DFT results

MgNi6Al3 (P21/m) was studied in r²SCAN, where its resistivity times mean free path along worst axis equals 23.5 ×10⁻¹⁶ Ω m².
Al3CePd2 (P6/mmm) was studied in r²SCAN, where its resistivity times mean free path along worst axis equals 15.8 ×10⁻¹⁶ Ω m².
Au14CuSi (Amm2) was studied in r²SCAN, where its resistivity times mean free path along worst axis equals 16.9 ×10⁻¹⁶ Ω m².
Within r²SCAN, Ga3Ir4La2Sn (P-4m2) is found to have a resistivity times mean free path along worst axis of 29.2 ×10⁻¹⁶ Ω m².
CaGe2Rh (Immm) was studied in r²SCAN, where its resistivity times mean free path along worst axis equals 33.4 ×10⁻¹⁶ Ω m².
Within r²SCAN, Al4Rh5Sc (P4/mmm) is found to have a resistivity times mean free path along worst axis of 22.2 ×10⁻¹⁶ Ω m².
Ca2Ga4PdPt3 (P-4m2) was studied in r²SCAN, where its resistivity times mean free path along worst axis equals 25.9 ×10⁻¹⁶ Ω m².
Within r²SCAN, In3Pd2Y (Immm) is found to have a resistivity times mean free path along worst axis of 24.0 ×10⁻¹⁶ Ω m².
Within r²SCAN, Ba2InMg6 (C2/m) is found to have a resistivity times mean free path along worst axis of 25.1 ×10⁻¹⁶ Ω m².
Cu2In2PdPtTi2 (P-4m2) was studied in r²SCAN, where its resistivity times mean free path along worst axis equals 24.0 ×10⁻¹⁶ Ω m².
C3Hf8N4 (C2/m) was studied in r²SCAN, where its resistivity times mean free path along worst axis equals 25.8 ×10⁻¹⁶ Ω m².
Sc3Ga2 (I4/mcm) was studied in r²SCAN, where its resistivity times mean free path along worst axis equals 132 ×10⁻¹⁶ Ω m² and its spin polarisation of current equals -8 %.
Within r²SCAN, CePtSi (I4_1md) is found to have a resistivity times mean free path along worst axis of 45.2 ×10⁻¹⁶ Ω m².
Co2Si4Ti3 (C2/m) was studied in r²SCAN, where its resistivity times mean free path along worst axis equals 44.0 ×10⁻¹⁶ Ω m².
Within r²SCAN, Cu4MgPd7 (P-1) is found to have a resistivity times mean free path along worst axis of 21.4 ×10⁻¹⁶ Ω m².
Within r2SCAN+rVV10, HgLa5Te4 (I4/m) is found to have a resistivity times mean free path along worst axis of 43.2 ×10⁻¹⁶ Ω m².
Co3CuGe4La2 (P-4m2) was studied in r²SCAN, where its resistivity times mean free path along worst axis equals 43.2 ×10⁻¹⁶ Ω m².
CuYZr2 (Immm) was studied in r²SCAN, where its resistivity times mean free path along worst axis equals 19.6 ×10⁻¹⁶ Ω m².
LaTaRu2 (P4/mmm) was studied in r²SCAN, where its resistivity times mean free path along worst axis equals 11.5 ×10⁻¹⁶ Ω m².
Al3Th (P6_3/mmc) was studied in r²SCAN, where its resistivity times mean free path along worst axis equals 15.7 ×10⁻¹⁶ Ω m².
Mg5ZnIn8 (I-4) was studied in r²SCAN, where its resistivity times mean free path along worst axis equals 21.8 ×10⁻¹⁶ Ω m².
Within r2SCAN+rVV10, BaLaMnSe3 (Cmcm) is found to have a resistivity times mean free path along worst axis of 85.2 ×10⁻¹⁶ Ω m² and a spin polarisation of current of -82 %.
La6RhIn2 (P-62m) was studied in r²SCAN, where its resistivity times mean free path along worst axis equals 62.1 ×10⁻¹⁶ Ω m².
Within r²SCAN, Hf (Cmcm) is found to have a resistivity times mean free path along worst axis of 16.6 ×10⁻¹⁶ Ω m².
Within r²SCAN, CuGe2Mg3Y3 (P-62m) is found to have a resistivity times mean free path along worst axis of 141 ×10⁻¹⁶ Ω m².
Au3Bi4PdSr2 (P-4m2) was studied in r2SCAN+rVV10, where its resistivity times mean free path along worst axis equals 47.2 ×10⁻¹⁶ Ω m².
Within r²SCAN, 3R-CaGe2 is found to have a resistivity times mean free path along worst axis of 85.8 ×10⁻¹⁶ Ω m².
Ir2La8Ru3 (C2/m) was studied in r²SCAN, where its resistivity times mean free path along worst axis equals 57.0 ×10⁻¹⁶ Ω m².
AuCa5Si2 (I4/mcm) was studied in r²SCAN, where its resistivity times mean free path along worst axis equals 37.6 ×10⁻¹⁶ Ω m².
CIrLa2Pd (P4/mmm) was studied in r²SCAN, where its resistivity times mean free path along worst axis equals 22.9 ×10⁻¹⁶ Ω m².
Within r²SCAN, BaPtAuAs2 (P4/nmm) is found to have a resistivity times mean free path along worst axis of 48.0 ×10⁻¹⁶ Ω m².
NbNiPtV (Pmmm) was studied in r²SCAN, where its resistivity times mean free path along worst axis equals 8.71 ×10⁻¹⁶ Ω m².